Computed values

PBEsol+DMFT gives CaRhAs [P213] a Sommerfeld constant of 1.722 mJ/(mol K²).

PBEsol+DMFT predicts that hcp Co (-2% uniaxial deformation along [1-100]) has a Sommerfeld constant of 12.43 mJ/(mol K²). As measured, unstrained Co (P63/mmc) has a Sommerfeld coefficient of 4.73 mJ/(mol K²) (low-temperature specific heat).

PBEsol+DMFT gives Sc3FeO [Pm-3m] (-0.5% biaxial strain in the (111) plane) a Sommerfeld constant of 72.75 mJ/(mol K²).

PBEsol+DMFT predicts that MoVTe4 [P-3m1] has a Sommerfeld constant of 19.824 mJ/(mol K²).

PBEsol+DMFT gives TiMnSb [P4/nmm] a Sommerfeld constant of 5.268 mJ/(mol K²).

PBEsol+DMFT gives SmCoSb2(100) [P4/nmm] (film thickness 6.4 Å) a Sommerfeld constant of 9.600 mJ/(mol K²).

PBEsol+DMFT gives Ru3Si [Fm-3m] (on the lattice of Fe3Si) a Sommerfeld constant of 18.104 mJ/(mol K²).

PBEsol+DMFT predicts that Ta2MoN3 [R32] (-1% uniaxial deformation along [0001]) has a Sommerfeld constant of 6.210 mJ/(mol K²).

PBEsol+DMFT gives RuI3 [C2/m] a Sommerfeld constant of 27.576 mJ/(mol K²).

PBEsol+DMFT gives ZrNbCGe [P-3m1] a Sommerfeld constant of 3.568 mJ/(mol K²).

PBEsol+DMFT predicts that AlHf2Ti [P4/mmm] has a Sommerfeld constant of 12.648 mJ/(mol K²).

PBEsol+DMFT predicts that ZrNbFe2P2 [Pmn21] (under +4.5% shear between [001] and [010]) has a Sommerfeld constant of 10.398 mJ/(mol K²).

PBEsol+DMFT gives MoFe2AuN [P4/mmm] a Sommerfeld constant of 64.05 mJ/(mol K²).

PBEsol+DMFT gives TaTiGeSi3 [C2] a Sommerfeld constant of 3.840 mJ/(mol K²).

PBEsol+DMFT predicts that Hf2RhZn(110) [P4/mmm] (film thickness 4.6 Å) has a Sommerfeld constant of 16.676 mJ/(mol K²).

PBEsol+DMFT gives MgTiZn [P4/nmm] a Sommerfeld constant of 5.454 mJ/(mol K²).

PBEsol+DMFT predicts that HfNbSnC [P-3m1] has a Sommerfeld constant of 2.664 mJ/(mol K²).

PBEsol+DMFT gives CoNi2 [I4/mmm] (+1% biaxial strain in the (001) plane) a Sommerfeld constant of 75.00 mJ/(mol K²).

PBEsol+DMFT predicts that Co4Ga3Ge(110) [P4/mmm] (film thickness 4.0 Å) has a Sommerfeld constant of 81.20 mJ/(mol K²).

PBEsol+DMFT gives CoPd2(100) [C2/m] (film thickness 4.8 Å) a Sommerfeld constant of 105.18 mJ/(mol K²).

PBEsol+DMFT predicts that CuS [C2/c] has a Sommerfeld constant of 1.648 mJ/(mol K²).

PBEsol+DMFT predicts that Fe9Zn2Cd [Cmmm] has a Sommerfeld constant of 148.8 mJ/(mol K²).

PBEsol+DMFT predicts that VIr3 [Pm-3m] has a Sommerfeld constant of 5.328 mJ/(mol K²).

PBEsol+DMFT gives Cu3InSe6 [Cmmm] a Sommerfeld constant of 11.52 mJ/(mol K²).

PBEsol+DMFT gives Nb2S [P4/nmm] a Sommerfeld constant of 5.901 mJ/(mol K²).

PBEsol+DMFT predicts that Ni7Hg [Fm-3m] has a Sommerfeld constant of 138.96 mJ/(mol K²).

PBEsol+DMFT gives BaRhSiO6 [P312] a Sommerfeld constant of 37.332 mJ/(mol K²).

PBEsol+DMFT predicts that Co2Ge [P-62m] has a Sommerfeld constant of 27.477 mJ/(mol K²).

PBEsol+DMFT predicts that Fe2S3N [Pm] has a Sommerfeld constant of 62.34 mJ/(mol K²).

PBEsol+DMFT predicts that SmNi2P2 [Fmmm] (+1% (001) biaxial strain) has a Sommerfeld constant of 4.490 mJ/(mol K²).

PBEsol+DMFT predicts that Ru4CoAu4 [I4/mmm] (-2.4% (100) biaxial strain) has a Sommerfeld constant of 70.128 mJ/(mol K²).

PBEsol+DMFT predicts that AgCu3Ni2Sn2 [R-3m] has a Sommerfeld constant of 7.528 mJ/(mol K²).